Calculated properties

Ca3Ag2Au2 (Cmmm) | r2SCAN meta-GGA | shear modulus: 12.8 GPa | Young's modulus: 35.2 GPa | Poisson ratio: 0.38 | density: 7.09 g/cm³ | hydrostatic bulk modulus: 46.6 GPa | universal anisotropy index: 3.2